Simulation summary

compound & space group & method & result \\
\hline
Ga3 Si2 Ti1 & Pmma, orthorhombic & r²SCAN & cell volume V (72 atoms) 1230 Å³ \\
MgZrN2 & R-3m & r²SCAN & cell volume V (hexagonal axes) 137.6 Å³; number of atoms in the cell 12 \\
Ba2 Hf1 O14 Sn4 Zr1 & C2, monoclinic & HSE06 & cell volume V 715.1 Å³; number of formula units Z 2 \\
titanium monotelluride & P4/nmm, tetragonal & r²SCAN & cell volume V (4 atoms) 94.04 Å³ \\
S3 Se1 Sr4 & Pm3̄m, cubic & r²SCAN & cell volume V 227.8 Å³; number of formula units Z 1 \\
Pb1 Se2 Sn1 & P4/mmm, tetragonal & PBEsol & cell volume V (4 atoms) 109.7 Å³ \\
Ni7Al3 & C2/m & r²SCAN+rVV10 & cell volume V 220.4 Å³; number of atoms in the cell 20 \\
magnesium aluminate & Imma, orthorhombic & MACE-MPA-0 (machine-learned potential) & cell volume V (Z = 4) 268.6 Å³; volume per atom 9.593 Å³ \\
monoclinic sodium nickel oxide & - & r²SCAN+rVV10 & cell volume V (Z = 2) 77.28 Å³; volume per atom 9.660 Å³ \\
MoSeTe & P-6m2 & PET-MAD-S 1.6+D3(BJ) (machine-learned potential) & cell volume V 137.4 Å³; number of atoms in the cell 6 \\
Au1 Ga1 Li2 & F4̄3m, cubic & BEEF-vdW & cell volume V (16 atoms) 247.9 Å³ \\
MoC2 & P6222 & PET-OMat-S (machine-learned potential) & cell volume V 79.00 Å³; number of atoms in the cell 9 \\